Computed values

Compound & Symmetry & System & Theory & Result \\
\hline
TiIrRhPt & Pmmm, no. 47 & - & BLYP & D(E) averaged from about 0.4 eV below to about 0.4 eV above E_F 0.590 states/eV per atom \\
orthorhombic Mo2C & - & - & r2SCAN meta-GGA & D(E) averaged from about 0.4 eV below to about 0.4 eV above E_F 0.548 states/eV per atom \\
MnNi3Ga2 & P-3m1, no. 164 & moments aligned ↑↑↓ & AM05 & D(E) averaged from about 0.4 eV below to about 0.4 eV above E_F 0.627 states/eV per atom; spin polarization around the Fermi energy -9.48 %; maximum atom-resolved spin moment 3.259 μ_B \\
LaAuZn2In & F222, no. 22 & - & optB86b-vdW & D(E) averaged from about 0.4 eV below to about 0.4 eV above E_F 0.636 states/eV per atom \\
Mn5Si3-type Y5Si3 & - & Pd replacing Si, 1/12 substitution & DFT (PBEsol) & D(E) averaged from about 0.4 eV below to about 0.4 eV above E_F 0.751 states/eV per atom \\
Cu2AgNi3O6 & C2/m, no. 12 & - & r2SCAN meta-GGA & D(E) averaged from about 0.4 eV below to about 0.4 eV above E_F 0.370 states/eV per atom; spin polarization around the Fermi energy 93.25 %; maximum atom-resolved spin moment 1.102 μ_B; CuNiO2–AgNiO2 mixing energy (R-3m endmembers as reference) 8.951 meV atom⁻¹ \\
TiNbCo8Cu2 & Cm, no. 8 & Zn replacing Cu (next to 12 Co, 3 Cu and 1 Nb), 1/6 substitution & DFT (PBEsol) & D(E) averaged from about 0.4 eV below to about 0.4 eV above E_F 1.353 states/eV per atom; spin polarization around the Fermi energy -35.84 %; total spin magnetic moment of the cell 19.9 μ_B; maximum atom-resolved spin moment 1.307 μ_B \\
Co2AgCu2 & P3m1, no. 156 & - & HSE06 hybrid DFT & D(E) averaged from about 0.4 eV below to about 0.4 eV above E_F 0.295 states/eV per atom; spin polarization around the Fermi energy -23.91 %; maximum atom-resolved spin moment 2.190 μ_B \\
Ti2Mo3Si3 & C2/c & - & r2SCAN+rVV10 & D(E) averaged from about 0.4 eV below to about 0.4 eV above E_F 0.585 states/eV per atom \\
CaYPd6 & P4/mmm & - & HSE03 & D(E) averaged from about 0.4 eV below to about 0.4 eV above E_F 0.429 states/eV per atom \\
W2NiPt & I4/mmm, no. 139 & - & DFT (PBEsol) & D(E) averaged from about 0.4 eV below to about 0.4 eV above E_F 0.815 states/eV per atom; total energy with respect to the Pmmm-ordered phase 12.09 meV atom⁻¹ \\
Hf3In4 & P4/mbm, no. 127 & - & DFT (PBEsol) & D(E) averaged from about 0.4 eV below to about 0.4 eV above E_F 0.667 states/eV per atom \\
Co2AlSi2 & P-3m1, no. 164 & Mg replacing Si, 8.33% Mg doping & HSE06 hybrid DFT & D(E) averaged from about 0.4 eV below to about 0.4 eV above E_F 0.293 states/eV per atom \\
G-phase Ti6Ni7Al16 & - & Co replacing Ni (site 1 of 2), 1/7 substitution & OFR2 & D(E) averaged from about 0.4 eV below to about 0.4 eV above E_F 0.409 states/eV per atom \\
Ta2WCN2 & P1, no. 1 & - & HISS & D(E) averaged from about 0.4 eV below to about 0.4 eV above E_F 0.092 states/eV per atom \\
Ba4ZnAl & P4/mmm, no. 123 & neutral interstitial Ba, 24-atom supercell & HSE06 hybrid DFT & D(E) averaged from about 0.4 eV below to about 0.4 eV above E_F 0.801 states/eV per atom \\